Computed values

r2SCAN meta-GGA gives ScNiPt2 (space group P4/mmm) a sizes of spin moments (with spin-orbit coupling, Ni) of 0.61 μB and a net spin moment (with spin-orbit coupling) of 0.64 μB per formula unit. r2SCAN+rVV10 gives Al(111) [Fm-3m] on top of BaNb4O6(001) [P4/mmm], fit 3 a work of separation of 1.13 J/m², a shortest distance across of 1.95 Å and a contact potential of 0.998 eV. r2SCAN meta-GGA predicts that CaAg2ZrF8 (space group I-4) has an electron mass (in the ab plane) of 0.61 m_e and an electron mass (along c) of 0.78 m_e. DFT-LDA predicts that a two-dimensional structure of FePb2C6N6 (space group P-3) (layer number N = 1) has a calculated band gap of 3.43 eV. r2SCAN meta-GGA predicts that SrMgPdCu (space group R3m) has a states at the Fermi level per eV per atom of its element (Sr 4d) of 0.50, a states at the Fermi level per eV per atom of its element (Pd 4d) of 0.13 and a states at the Fermi level per eV per atom of its element (Cu 3d) of 0.057. r2SCAN meta-GGA predicts that V3W2Cr4 (space group P-3m1) has a resistivity times mean free path along worst axis of 10.4 ×10⁻¹⁶ Ω m². r2SCAN meta-GGA gives NaLa(NH2)4 (space group Cc) an electron mass (along b) of 0.47 m_e and an electron mass (across that direction) of 0.51 m_e. DFT (PBEsol) predicts that a neutral missing Rb atom (V_Rb) in Rb2NiF4 (space group I4/mmm) (28 atoms/cell) has a mean outward shift of the defect site's first shell of neighbours of 0.073 Å and a largest shift of a host atom of 0.149 Å. r2SCAN meta-GGA predicts that FePd2Au (space group P4/mmm) has a nearest neighbours (Fe–Pd) of 2.75 Å and a nearest neighbours (Pd–Au) of 2.75 Å. HSE06 + SOC predicts that the In0.0625Al0.9375As0.875P0.125–GaAs heterointerface on Al0.125Ga0.875As(001) has an electron barrier from the first layer into the second of -0.102 eV, a hole barrier from the first layer into the second of -0.570 eV, a calculated first layer's gap of 1.972 eV and a calculated second layer's gap of 1.300 eV. r2SCANh predicts that copper aluminate (space group I4_1/amd) has a calculated band gap of 2.10 eV. r2SCAN+rVV10 with HSE06 band edges gives a Sn antisite on the Ca site (Sn_Ca) in CaCdSn2Se4 (space group P2/m) (in the growth environment that most promotes this defect) (remark: further charges may be stable) a formation energy with Fermi level in mid gap of 0.47 eV.